[r2SCAN+rVV10] C8H24As6BiN2RbS12 [R-3]: electron DOS mass mde = 0.84 mₑ, effective density of states for electrons at T = 300 K = 1.9e+19 cm⁻³, E_CB2 − E_CB1 = 0.38 eV, effective hole mass = 5.5 mₑ, valence-band density-of-states effective mass = 9.7 mₑ, effective valence band density of states (300 K) = 7.6e+20 cm⁻³
[DFT-r2SCAN] MgPd5Zn2 [I4/mmm] (remark: metallic, and in good metals electrons carry most of the heat): κe (Wiedemann–Franz, 300 K) = 99 W/m-K, B/G = 2.75, longitudinal sound velocity = 4.76 km/s, transverse speed of sound = 2.36 km/s, Debye-averaged speed of sound = 2.64 km/s, Debye temperature TD = 322 K, κL,min = 0.88 W/m-K
[r2SCAN with HSE06 band edges] SnHfO4 [Cmmm], O vacancy, Wyckoff position 4i (0, 0.31, 0), at the chemical potential limit that most favours the defect: ΔHf (EF = E_VBM + Eg/2) = 1.22 eV
[DFT-r2SCAN] In4Y3La4 [Immm]: V/N = 31 Å^3/atom
[DFT-r2SCAN] AlZn6CuSr2 [R-3m]: Vzz at the Al nucleus = 0.31 ×10²¹ V/m², asymmetry parameter η of the Al EFG tensor = 0.00, magnitude of e²qQ/h at the Al site = 1.09 MHz, position of the highest-frequency peak in the aluminum NQR spectrum = 0.328 MHz
[PBE0] chalcopyrite silver indium selenide: enthalpy of formation = -0.6 eV per atom; vs experiment: formation enthalpy = -241.8 kJ/mol, or -0.6265 eV/atom
[DFT-r2SCAN] Cd2Nb4TiZr [P-4m2], SL with (m, n) = (1, 1): V/N = 19 Å^3/atom
[DFT-r2SCAN] Ti3Mg2YS8 [R-3m]: Vzz at the Ti nucleus = 5.05 ×10²¹ V/m², asymmetry parameter η of the Ti EFG tensor = 0.39, magnitude of e²qQ/h at the Ti site = 30.2 MHz, position of the highest-frequency peak in the titanium NQR spectrum = 6.36 MHz
[DFT-r2SCAN] Rh2MgCa8 [C2/m]: average Bader charge of Ca = 1.10 e, average Bader charge of Mg = -2.19 e, average Bader charge of Rh = -3.29 e
[DFT-r2SCAN] amorphous Si30Ba6.9Al3.7O33.3N26.1 (remark: a learned potential made the glass): static dielectric constant = 8.595
[DFT-r2SCAN] Sn3AlNb12 [Pmmm]: ε′(633 nm) = 2.2, ε″(633 nm) = 26
[r2SCAN shifted to the HSE06 gap] PbO2 (lead dioxide) [C2/m]: n (λ = 589 nm, E nearly ⊥ ab) = 2.34, refractive index at 589 nm in a direction 7° from the a axis = 2.58, refractive index along the b axis at 589 nm = 2.70; vs experiment: PbO2 (plattnerite, P42/mnm): refractive index = 2.3 (in the basal plane)
[r2SCAN with the coupling to phonons] Ti4SiC2 [Cmcm]: r2SCAN Sommerfeld coefficient = 9.47 mJ/(mol K²)
[DFT-r2SCAN] CuCaP4O12 [C2/c], calculated at 300 K: cutoff frequency for 50% of the phonon heat transport = 47 cm-1, cutoff frequency for 90% of the phonon heat transport = 210 cm-1
[DFT-r2SCAN] V5Mo [C2/m]: mean Bader basin volume V_Bader of V = 12.6 Å^3, mean Bader basin volume V_Bader of Mo = 19.5 Å^3
[DFT-HSE06] TiIrCoAl [F-43m], at 8 GPa: minimum optical phonon frequency ω_min at the Γ point (imaginary modes negative) = 203.8 cm-1